formula; space group; method; mean interband ε″ (800–2500 nm)
In₈Ag₄Ca; I4/mmm; r2SCAN meta-GGA; 77
CrNbSi₄; C2/m; r2SCAN meta-GGA; 15
SrMg2CoGa; P4/mmm; r2SCAN meta-GGA; 17
Cu₄Ni₂Zr₃; P-62m; r2SCAN meta-GGA; 51
GaRu₄Zr₅; P4/mmm; r2SCAN meta-GGA; 44
Au₂AgCu; Pmm2; r2SCAN meta-GGA; 25
RhRu₅V₂; I4/mmm; r2SCAN meta-GGA; 68
NiTiGe₂; P4/nmm; r2SCAN meta-GGA; 39
MgRhSi2; Cmcm; r2SCAN meta-GGA; 17
CrCoNiRh; Pmmm; r2SCAN meta-GGA; 45
Al₅InCa₅; P-6m2; r2SCAN meta-GGA; 37
Sc3RuRh2Si3; Amm2; r2SCAN meta-GGA; 20
ordered Hf₀.₅Ti₀.₅Rh; P4/mmm; r2SCAN meta-GGA; 34
Sc4Pt2CuZn; R-3m; r2SCAN meta-GGA; 31
Y₆BSe₅; C2/m; r2SCAN meta-GGA; 5.3
Ga₄Zn₂Ti₃; C2/m; r2SCAN meta-GGA; 29
Cu₂Pt₃Sr; P6/mmm; r2SCAN meta-GGA; 30
Hf2TiP2; P4/mbm; r2SCAN meta-GGA; 47
YCoIn5; P4/mmm; r2SCAN meta-GGA; 31
GaSc₃B₄; Pmmm; r2SCAN meta-GGA; 23
Ca2PtGa12; P4/mmm; r2SCAN meta-GGA; 35
Pd4BBi; C2/c; r2SCAN meta-GGA; 47
ZnPt₄MgSc₂; R-3m; r2SCAN meta-GGA; 25
MgZr6In; P4/mmm; r2SCAN meta-GGA; 51
CaYMg2Au4; R-3m; r2SCAN meta-GGA; 33
VNbB; I4/mmm; r2SCAN meta-GGA; 37
Au₇Pt₅Sr; Imm2; r2SCAN meta-GGA; 42
PtCoSe₄; C2/m; r2SCAN+rVV10; 21
Pt₂Ba₂Sb; C2/c; r2SCAN+rVV10; 16
Ti₄GeC₂As; P-6m2; r2SCAN meta-GGA; 32
AuAg₂; Cmcm; r2SCAN meta-GGA; 23
Ru₂CoMgC; P4/mmm; r2SCAN meta-GGA; 38